hexagonal diamond silicon (Si) in P6₃/mmc by r²SCAN => isochoric molar heat capacity at 50 K 2.2 J/(mol K), isochoric molar heat capacity at 100 K 7.3 J/(mol K), isochoric molar heat capacity at 200 K 15.6 J/(mol K), isochoric molar heat capacity at 298 K 19.7 J/(mol K), isochoric molar heat capacity at 600 K 23.4 J/(mol K), isochoric molar heat capacity at 1000 K 24.4 J/(mol K); vs experimental value: Si (Fd-3m): heat capacity = 20 J/(mol K) (at STP)
Rh2PdSn2 in P4/mbm by r²SCAN => energy above the convex hull 95 meV per atom, crystal binding energy relative to isolated atoms 4.68 eV atom⁻¹, N(E_F) 0.38 per eV per atom, band value of the electronic specific heat coefficient 4.55 mJ/(mol K²), mass density 10.63 g/cm³, ΔE_f with SOC -0.371 eV atom⁻¹
ScZrCo₂ in P4/mmm by r²SCAN => energy above the convex hull 7 meV per atom, crystal binding energy relative to isolated atoms 5.13 eV atom⁻¹, N(E_F) 0.39 per eV per atom, band value of the electronic specific heat coefficient 3.68 mJ/(mol K²), mass density 6.56 g/cm³
tantalum arsenide (TaAs) in I4₁md, at 8 GPa by PET-OMAD-S (machine-learned potential) => softest optical mode frequency at q = 0 (negative if unstable) 128.4 cm-1, coefficient of linear expansion at 300 K averaged over the three principal axes 5.968 ×10⁻⁶ K⁻¹, Grüneisen parameter at 300 K 1.631, C_p at 300 K 46.34 J/(mol K), entropy S at T = 298.15 K 58.56 J/(mol K)
BaPt₂Ge in Pmmn by r²SCAN => energy above the convex hull 70 meV per atom, crystal binding energy relative to isolated atoms 5.11 eV atom⁻¹, N(E_F) 0.35 per eV per atom, band value of the electronic specific heat coefficient 3.24 mJ/(mol K²), mass density 10.48 g/cm³, ΔE_f with SOC -0.760 eV atom⁻¹
MgYAuAg in F4̄3m by PET-OMAD-S (machine-learned potential) => softest optical mode frequency at q = 0 (negative if unstable) 68.72 cm-1, coefficient of linear expansion at 300 K averaged over the three principal axes 16.51 ×10⁻⁶ K⁻¹, Grüneisen parameter at 300 K 1.994, C_p at 300 K 99.08 J/(mol K), entropy S at T = 298.15 K 171.88 J/(mol K)
UTeS in Pnma by r²SCAN => energy above the convex hull 0.0 meV per atom, crystal binding energy relative to isolated atoms 5.03 eV atom⁻¹, N(E_F) 0.14 per eV per atom, band value of the electronic specific heat coefficient 0.99 mJ/(mol K²), mass density 8.81 g/cm³, ΔE_f with SOC -1.464 eV atom⁻¹
Ba3RhIn2 in C2/c by r²SCAN => energy above the convex hull 37 meV per atom, crystal binding energy relative to isolated atoms 3.17 eV atom⁻¹, N(E_F) 0.63 per eV per atom, band value of the electronic specific heat coefficient 8.94 mJ/(mol K²), mass density 5.39 g/cm³
Sr₂GeN₂ in P4₂/mbc by r²SCAN => isochoric molar heat capacity at 50 K 27.0 J/(mol K), isochoric molar heat capacity at 100 K 61.5 J/(mol K), isochoric molar heat capacity at 200 K 94.0 J/(mol K), isochoric molar heat capacity at 298 K 107.5 J/(mol K), isochoric molar heat capacity at 600 K 119.5 J/(mol K), isochoric molar heat capacity at 1000 K 123.0 J/(mol K)
amorphous Mg36Al33Si31 oxide by r2SCAN+rVV10 (remark: a learned potential made the glass) => vibrational entropy at 300 K 1.73 k_B per atom, phonon zero-point energy 90.7 meV per atom
CrSnSeF₂ in P4/mmm by r²SCAN => energy above the convex hull 237 meV per atom, crystal binding energy relative to isolated atoms 3.86 eV atom⁻¹, N(E_F) 0.18 per eV per atom, band value of the electronic specific heat coefficient 2.10 mJ/(mol K²), mass density 5.27 g/cm³, ΔE_f with SOC -1.646 eV atom⁻¹
Zr₃Ni₁₂In in P4/mmm by r²SCAN => energy above the convex hull 39 meV per atom, crystal binding energy relative to isolated atoms 5.04 eV atom⁻¹, N(E_F) 0.34 per eV per atom, band value of the electronic specific heat coefficient 13.0 mJ/(mol K²), mass density 8.90 g/cm³
Co3PdPt2 in Amm2 by PBEsol+DMFT => γ 136.26 mJ/(mol K²)
Nb₁₀ZnAl₄ in P4₂/mnm by r2SCAN, harmonic => edge wavenumber ratio ν_high/ν_low for the first gap in the r2SCAN lattice vibration spectrum (1 in the absence of a gap) 1.05, ZPVE (r²SCAN) 37.6 meV per atom, vib. entropy (298 K, r2SCAN) 428 J/(mol K)
FeB-type titanium monosilicide (TiSi), +3.38% shear strain between [100] and [010] by PBEsol+DMFT => γ 1.362 mJ/(mol K²)
ScMgCu₂Ga₂ in P3̄m1 by r²SCAN => energy above the convex hull 51 meV per atom, crystal binding energy relative to isolated atoms 3.58 eV atom⁻¹, N(E_F) 0.41 per eV per atom, band value of the electronic specific heat coefficient 5.76 mJ/(mol K²), mass density 5.81 g/cm³
VWRh₂ in P4/mmm by r²SCAN => energy above the convex hull 56 meV per atom, crystal binding energy relative to isolated atoms 6.15 eV atom⁻¹, N(E_F) 0.78 per eV per atom, band value of the electronic specific heat coefficient 7.32 mJ/(mol K²), mass density 13.05 g/cm³, ΔE_f with SOC -0.259 eV atom⁻¹
Rh₂CuAl₃ in P4/mmm by PBEsol+DMFT => γ 3.564 mJ/(mol K²)
a-Al₀.₈₅Sc₀.₁₅O₁.₂₂₅N₀.₁₈₃ by r2SCAN+rVV10 (remark: a learned potential made the glass) => vibrational entropy at 300 K 1.62 k_B per atom, phonon zero-point energy 88.5 meV per atom
BaMg₆Zn₆ in Immm by r²SCAN => energy above the convex hull 39 meV per atom, crystal binding energy relative to isolated atoms 1.76 eV atom⁻¹, N(E_F) 0.32 per eV per atom, band value of the electronic specific heat coefficient 9.8 mJ/(mol K²), mass density 4.38 g/cm³
K6Co3Br14 in P3 by r2SCAN+U+rVV10 => energy above the convex hull 66 meV per atom, N(E_F) 0.51 per eV per atom, band value of the electronic specific heat coefficient 27.8 mJ/(mol K²), mass density 3.46 g/cm³
CoPd₂PtTe₆ in R3̄ by PBEsol+DMFT => γ 12.08 mJ/(mol K²)
VSi in P213 by PBEsol+DMFT => γ 2.754 mJ/(mol K²)
MnB4 in Pnnm by PBEsol+DMFT => γ 8.850 mJ/(mol K²)
CaCu2Au10 in Fmmm by r²SCAN => energy above the convex hull 17 meV per atom, crystal binding energy relative to isolated atoms 3.61 eV atom⁻¹, N(E_F) 0.27 per eV per atom, band value of the electronic specific heat coefficient 8.3 mJ/(mol K²), mass density 15.17 g/cm³, ΔE_f with SOC -0.215 eV atom⁻¹
MnIr₄Al₃ in I4/mmm by r²SCAN => energy above the convex hull 3 meV per atom, crystal binding energy relative to isolated atoms 6.22 eV atom⁻¹, N(E_F) 0.16 per eV per atom, band value of the electronic specific heat coefficient 2.96 mJ/(mol K²), mass density 13.83 g/cm³, ΔE_f with SOC -0.884 eV atom⁻¹
Sc₃Y₂N₅ in Immm by PET-OMAD-S (machine-learned potential) => softest optical mode frequency at q = 0 (negative if unstable) 135.8 cm-1, coefficient of linear expansion at 300 K averaged over the three principal axes 9.217 ×10⁻⁶ K⁻¹, Grüneisen parameter at 300 K 1.888, C_p at 300 K 201.5 J/(mol K), entropy S at T = 298.15 K 184.6 J/(mol K)
Fr₂PdCl₅ in P4/mmm by r2SCAN+rVV10 => vibrational contribution to the entropy at 50 K 69.6 J/(mol K), vibrational contribution to the entropy at 100 K 149.6 J/(mol K), vibrational contribution to the entropy at 200 K 262.4 J/(mol K), vibrational contribution to the entropy at 298 K 336.8 J/(mol K), vibrational contribution to the entropy at 600 K 472.8 J/(mol K), vibrational contribution to the entropy at 1000 K 573.6 J/(mol K)
Mg2VO3 in P-3m1 by r2SCAN+U => vibrational contribution to the entropy at 50 K 1.2 J/(mol K), vibrational contribution to the entropy at 100 K 10.2 J/(mol K), vibrational contribution to the entropy at 200 K 47.4 J/(mol K), vibrational contribution to the entropy at 298 K 87.0 J/(mol K), vibrational contribution to the entropy at 600 K 176.4 J/(mol K), vibrational contribution to the entropy at 1000 K 249.0 J/(mol K)
K₂RuOs₃O₁₂ in C2 by r²SCAN => energy above the convex hull 32 meV per atom, crystal binding energy relative to isolated atoms 4.99 eV atom⁻¹, N(E_F) 0.26 per eV per atom, band value of the electronic specific heat coefficient 11.2 mJ/(mol K²), mass density 6.09 g/cm³, ΔE_f with SOC -1.309 eV atom⁻¹
Ta₃Mn₂ in P4/mmm by r²SCAN => energy above the convex hull 24 meV per atom, crystal binding energy relative to isolated atoms 6.15 eV atom⁻¹, N(E_F) 0.34 per eV per atom, band value of the electronic specific heat coefficient 4.00 mJ/(mol K²), mass density 14.5 g/cm³, ΔE_f with SOC -0.096 eV atom⁻¹
KH₂C₁₀O₈S₄ in P1̄ by r²SCAN => energy above the convex hull 212 meV per atom, crystal binding energy relative to isolated atoms 5.26 eV atom⁻¹, N(E_F) 0.10 per eV per atom, band value of the electronic specific heat coefficient 5.8 mJ/(mol K²), mass density 2.01 g/cm³